DFT results

DFT (r2SCAN) run on SrMg2F6 (space group P-31m), at 300 K finished: κ_L,a = 6.0 W/mK, lattice contribution to the b-axis thermal conductivity = 6.0 W/mK, lattice thermal conductivity along [001] = 4.3 W/mK
r²SCAN+U run on low-temperature 2H-BaMnO₃, at 300 kelvin finished: lattice heat conductivity = 13 W/mK, κ_L (isotopically pure) = 13 W/mK, phonon thermal conductivity for a grain size of 100 nm = 10 W/mK, lattice thermal diffusivity = 5.4 mm²/s, isochoric volumetric heat capacity = 2.33 MJ/(m³ K), heat-capacity-weighted relative anharmonic linewidth (% of phonon frequency) = 1.8
DFT (r2SCAN) run on BaBiRuO₆ (space group P312), at 300 kelvin finished: κ_L,a = 4.2 W/mK, lattice contribution to the b-axis thermal conductivity = 4.2 W/mK, lattice thermal conductivity along [001] = 2.8 W/mK
r²SCAN+U run on Ba₂V(BO₃)₂ (space group C2/m), at 300 kelvin finished: κ_L,a = 3.8 W/mK, lattice contribution to the b-axis thermal conductivity = 2.9 W/mK, lattice thermal conductivity along [001] = 2.3 W/mK
DFT (r2SCAN) run on chalcopyrite InGaP₂, at 600 kelvin finished: κ_L,a = 17 W/mK, lattice contribution to the b-axis thermal conductivity = 17 W/mK, lattice thermal conductivity along [001] = 15 W/mK
DFT (r2SCAN) run on LiLuF4 (space group I41/a), at 300 K finished: lattice heat conductivity = 5.3 W/mK, κ_L (isotopically pure) = 5.3 W/mK, phonon thermal conductivity for a grain size of 100 nm = 3.5 W/mK, lattice thermal diffusivity = 1.8 mm²/s, isochoric volumetric heat capacity = 3.02 MJ/(m³ K), heat-capacity-weighted relative anharmonic linewidth (% of phonon frequency) = 2.3 [expt.: thermal conductivity = 6 W/(m K) (scheelite, 300 K)]
DFT (r2SCAN) run on Hf₃TiO₈ (space group P-1), at 600 kelvin finished: κ_L,a = 2.6 W/mK, lattice contribution to the b-axis thermal conductivity = 2.6 W/mK, lattice thermal conductivity along [001] = 3.0 W/mK
DFT (r2SCAN) run on Er₃CuGeS₇ (space group P6₃), at 600 kelvin finished: κ_L,a = 0.96 W/mK, lattice contribution to the b-axis thermal conductivity = 0.96 W/mK, lattice thermal conductivity along [001] = 1.1 W/mK
DFT (r2SCAN) run on PtAlO₄ (space group I4₁md), at 300 kelvin finished: κ_L,a = 40 W/mK, lattice contribution to the b-axis thermal conductivity = 40 W/mK, lattice thermal conductivity along [001] = 44 W/mK
DFT (r2SCAN) run on CuGa₅O₈ (space group F-43m), at 300 kelvin finished: lattice heat conductivity = 3.6 W/mK, κ_L (isotopically pure) = 3.6 W/mK, phonon thermal conductivity for a grain size of 100 nm = 2.8 W/mK, lattice thermal diffusivity = 1.2 mm²/s, isochoric volumetric heat capacity = 3.08 MJ/(m³ K), heat-capacity-weighted relative anharmonic linewidth (% of phonon frequency) = 2.7
DFT (r2SCAN) run on β-Li₃VO₄, at 300 kelvin finished: lattice heat conductivity = 16 W/mK, κ_L (isotopically pure) = 16 W/mK, phonon thermal conductivity for a grain size of 100 nm = 11 W/mK, lattice thermal diffusivity = 5.8 mm²/s, isochoric volumetric heat capacity = 2.79 MJ/(m³ K), heat-capacity-weighted relative anharmonic linewidth (% of phonon frequency) = 1.2
DFT (r2SCAN) run on La₂Ti₄O₁₁ (space group C2/c), at 600 kelvin finished: lattice heat conductivity = 1.9 W/mK, κ_L (isotopically pure) = 1.9 W/mK, phonon thermal conductivity for a grain size of 100 nm = 1.7 W/mK, lattice thermal diffusivity = 0.61 mm²/s, isochoric volumetric heat capacity = 3.02 MJ/(m³ K), heat-capacity-weighted relative anharmonic linewidth (% of phonon frequency) = 7.6